* Na$_3$LiMn$_8$O$_{16}$ (#6): DFT (r2SCAN) (remark: another spin order may be lower) magnetic moment 28.0 μB/formula unit
* NaPbCl$_3$ (#148): r2SCAN+rVV10 magnetic moment per formula unit 0.00 μB
* MgNb2Si (I4/mcm): DFT (r2SCAN) total magnetic moment 0.00 μB per formula unit
* Fe$_3$Co$_4$Ga (#123): optB88-vdW net magnetic moment 14.07 μB/formula unit
* SrScO$_2$ (#31): DFT (r2SCAN) (remark: the magnetic order is undecided) net magnetic moment per formula unit 0.00 μB
* GaAl2MoTe6 (P1): r2SCAN+rVV10 total spin moment per formula unit 0.00 μB
* Li$_2$AgP (#194): hybrid DFT (HSE06) total magnetic moment 0.00 μB per formula unit
* Ge$_2$Te$_3$ (#43): r2SCAN+rVV10 total spin moment per formula unit 0.00 μB
* Rb$_2$NiBr$_5$ (#107): PBE0 net magnetic moment 1.00 μB per formula unit
* CuMgZn10S11Cl (Pmc21): r2SCAN+rVV10 magnetic moment 0.00 μB/formula unit
* La$_3$Y$_4$Ni$_3$ (#186): DFT (PBEsol) magnetic moment 0.00 μB per formula unit
* Ti$_3$WRu$_3$Co (#99): DFT (LDA) (remark: another spin order may be lower) net moment 1.41 μB/formula unit
* cadmium thiogallate (CdGa$_2$S$_4$): DFT (r2SCAN) magnetic moment per formula unit 0.00 μB
* FeIr$_3$ (#10): DFT (PBEsol) magnetic moment per formula unit 0.00 μB
* MnFe$_3$Pt$_3$Ni (#25): DFT (r2SCAN) (remark: another spin order may be lower) total magnetic moment per formula unit 14.75 μB
* BiCu$_2$TeBr$_3$ (#156): HSEsol magnetic moment 0.00 μB per formula unit
* Ba2HoTaO6 (I4/m): DFT (r2SCAN) (remark: 4f moments left out) total magnetic moment 0.00 μB per formula unit
* BiRuS (#7): DFT (r2SCAN) total magnetic moment 0.00 μB per formula unit
* Mn$_6$ZnSnN$_2$ (#123): DFT (LDA) (remark: another spin order may be lower) magnetic moment 5.53 μB/formula unit
* NaLa(CO$_3$)$_2$ (#26): r2SCAN+rVV10 net magnetic moment 0.00 μB per formula unit
* Mn2AlB2 MAB phase (Cmmm): MS2 magnetic moment 0.00 μB/formula unit
* Li2Si2O5·10H2O (Aea2): r2SCAN+rVV10 total spin moment per formula unit 0.00 μB
* LuSBr (#59): DFT (r2SCAN) magnetic moment per formula unit 0.00 μB
* Ca$_7$ZnMo$_8$O$_{32}$ (#1): DFT (r2SCAN) magnetic moment 0.00 μB/formula unit
* brannerite-type copper metavanadate (#12): r2SCAN+U+rVV10 total spin moment 0.00 μB per formula unit
* SrPd$_2$Zn$_4$ (#62): DFT (r2SCAN) total magnetic moment 0.00 μB/formula unit
* TeSeO$_4$ (#9): r2SCAN+rVV10 net moment per formula unit 0.00 μB
* Mn3Fe2 (R-3m): DFT (r2SCAN) (remark: the magnetic order is undecided) magnetic moment per formula unit 0.00 μB
* Y5ZrIn6 (C2/m): DFT (r2SCAN) magnetic moment 0.00 μB/formula unit
* Fe$_3$O$_3$(OH)$_2$ (#11): r2SCAN+U (remark: the magnetic order is undecided) net magnetic moment 1.0 μB/formula unit
* Sr$_2$Ir$_3$Ga (#166): DFT (r2SCAN) total magnetic moment per formula unit 0.00 μB
* RbFeO$_6$I (#149): r2SCAN+rVV10 net magnetic moment 2.00 μB/formula unit